Simulation summary

When EuPaAs2 (R-3m, no. 166) is calculated with r2SCAN+rVV10, the states at the Fermi level is 0.93 per eV per atom.
When ZrFe4As2 (P42/mnm, no. 136) is calculated with r²SCAN, the states at the Fermi level is 0.57 per eV per atom.
When Y3PdCd3Ge2 (P-62m, no. 189) is calculated with r²SCAN, the states at the Fermi level is 0.27 per eV per atom.
When ordered Ta0.8Nb0.2Ir (P4/mmm, no. 123) is calculated with r²SCAN, the states at the Fermi level is 0.70 per eV per atom.
We ran r²SCAN on Zr6CrIn2 (P-62m, no. 189) and found that its states at the Fermi level is 0.84 per eV per atom.
We ran r²SCAN on Mg4NiZn3 (P4/mmm, no. 123) and found that its states at the Fermi level is 0.33 per eV per atom.
When V10Ga6N (P-31m, no. 162) is calculated with r²SCAN, the states at the Fermi level is 0.43 per eV per atom.
When Zr6FeGa2 (P-62m, no. 189) is calculated with r²SCAN, the states at the Fermi level is 0.96 per eV per atom.
We ran r2SCAN+rVV10 on La2Si2I (Imma) and found that its states at the Fermi level is 0.27 per eV per atom.
When Hf3Ni6P5 (Pmmn, no. 59) is calculated with r²SCAN, the states at the Fermi level is 0.39 per eV per atom.
We ran r²SCAN on Y5CoAg2 (Pbam, no. 55) and found that its states at the Fermi level is 0.85 per eV per atom.
When Rh2IrPt (R-3m) is calculated with r²SCAN, the states at the Fermi level is 1.23 per eV per atom.
We ran r²SCAN on Pu3Co (Cmcm, no. 63) and found that its states at the Fermi level is 1.79 per eV per atom.
When Nb3VC2As2 (P3m1, no. 156) is calculated with r²SCAN, the states at the Fermi level is 0.40 per eV per atom.
When La2YAg3 (P4/mmm, no. 123) is calculated with r²SCAN, the states at the Fermi level is 0.74 per eV per atom.
We ran r²SCAN on Pt2Zn3 (C2/m, no. 12) and found that its states at the Fermi level is 0.31 per eV per atom.
When AgZn3Ga3 (P63/m) is calculated with r²SCAN, the states at the Fermi level is 0.32 per eV per atom.